We ran DFT-PBEsol on cubic BHf and found that its conventional cell volume (Z = 4) is 109.9 Å³ and its volume per atom is 13.74 Å³. When Pb2Se3Sn2Te (space group Pmmm, orthorhombic) is calculated with DFT-HSE06, the conventional cell volume is 236.6 Å³ and the number of formula units Z is 1. When Ca2O2Sb2Se3 (space group C2/m, monoclinic) is calculated with DFT-r2SCAN, the conventional cell volume (Z = 2) is 396.9 Å³. When Cd2I3Cl3 (space group C2) is calculated with DFT-PBEsol, the conventional cell volume is 672.7 Å³, the number of formula units Z is 2 and the volume per atom is 42.05 Å³. When SnSi2 (space group P-3m1) is calculated with GFN1-xTB (tight binding), the conventional cell volume is 149.2 Å³ and the number of atoms in the cell is 6. We ran PW91 on ordered CdTe0.5Se0.5 (space group P-4m2, tetragonal) and found that its conventional cell volume is 131.6 Å³ and its number of atoms in the cell is 4. When CdCu2GeSSeTe2 (space group Cm, monoclinic) is calculated with DFT-HSE06, the conventional cell volume (Z = 2) is 402.4 Å³. When As3Au (space group P4/mmm, tetragonal) is calculated with DFT-PBEsol, the conventional cell volume is 78.33 Å³, the number of atoms in the cell is 4 and the volume per atom is 19.58 Å³. We ran HISS on Ga2Zr (space group P6/mmm, hexagonal) and found that its conventional cell volume is 52.56 Å³ and its number of formula units Z is 1. We ran DFT-r2SCAN on CaCoLaNbO6 (space group P2_1, monoclinic) and found that its conventional cell volume (20 atoms) is 246.8 Å³. We ran GAM on UNiGa (space group P-62m) (remark: doubtful) and found that its conventional cell volume (9 atoms) is 162.7 Å³. We ran BEEF-vdW on Cl6Cs2GaTl (space group Fm-3m, cubic) and found that its conventional cell volume is 1361 Å³ and its number of atoms in the cell is 40. When Cd2SnSe4 (space group I-42m) is calculated with DFT-PBEsol, the conventional cell volume (14 atoms) is 401.6 Å³ and the volume per atom is 28.69 Å³. We ran DFT-r2SCAN on As2NiZr2 (space group P6_3/mmc, hexagonal) and found that its conventional cell volume (Z = 2) is 175.2 Å³. When 3C-CSi (space group F-43m, cubic) is calculated with PET-OMat-S (machine-learned potential), the conventional cell volume (8 atoms) is 83.80 Å³ and the volume per atom is 10.48 Å³. When In3MgNa8Pb4 (space group P-6m2, hexagonal) is calculated with DFT-PBE, the conventional cell volume is 485.5 Å³, the number of atoms in the cell is 16 and the volume per atom is 30.34 Å³. When AuCuInSb (space group P3m1, trigonal) is calculated with PET-OMat-S (machine-learned potential), the conventional cell volume (Z = 1) is 84.96 Å³. When BaIrLa (space group P3m1, trigonal) is calculated with DFT-r2SCAN, the conventional cell volume (Z = 1) is 117.2 Å³. We ran DFT-r2SCAN on Ga2AsSb (space group Aem2) and found that its conventional cell volume is 821.7 Å³ and its number of atoms in the cell is 32. When RbMgSbCl6 (space group P312) is calculated with AM05, the conventional cell volume (9 atoms) is 291.7 Å³. When Au2Cu3NiIn2 (space group Amm2) is calculated with HSE12+SOC, the conventional cell volume (16 atoms) is 246.6 Å³. We ran DFT-r2SCAN on B3KO8W (space group P1, triclinic) and found that its conventional cell volume (Z = 1) is 176.0 Å³. We ran DFT-PBEsol on Ga3InP3Sb (space group R3m, rhombohedral) and found that its conventional cell volume (hexagonal axes) is 562.7 Å³, its number of formula units Z is 3 and its volume per atom is 23.44 Å³. When HfMnSb (space group P4/nmm, tetragonal) is calculated with MACE-MPA-0 (machine-learned potential), the conventional cell volume is 113.9 Å³ and the number of atoms in the cell is 6. We ran DFT-r2SCAN on Na3S6Sc2Y (space group C2/m, monoclinic) and found that its conventional cell volume (24 atoms) is 503.3 Å³. When orthorhombic Ga2Se3 (space group Imm2, orthorhombic) is calculated with DFT-r2SCAN, the conventional cell volume (10 atoms) is 252.7 Å³. When In2Pd (space group Fm-3m, cubic) is calculated with DFT-r2SCAN, the conventional cell volume is 262.9 Å³ and the number of formula units Z is 4. We ran DFT-r2SCAN on TaNi13Pd2Al4 (space group C2/m) and found that its conventional cell volume is 466.0 Å³ and its number of formula units Z is 2. We ran DFT-PBEsol on Pd3Pt (space group Pmm2, orthorhombic) and found that its conventional cell volume (Z = 1) is 58.84 Å³. When β1-AlCu3 (space group Fm-3m, cubic) is calculated with SevenNet-0 (machine-learned potential), the conventional cell volume is 198.4 Å³ and the number of atoms in the cell is 16. We ran DFT-PBEsol on CaMoF6 (space group R-3m) and found that its conventional cell volume (hexagonal axes) is 303.1 Å³ and its number of atoms in the cell is 24. When CoNiRu2Si8 (space group R3m, rhombohedral) is calculated with MACE-MPA-0 (machine-learned potential), the conventional cell volume (hexagonal axes) is 509.7 Å³ and the number of formula units Z is 3.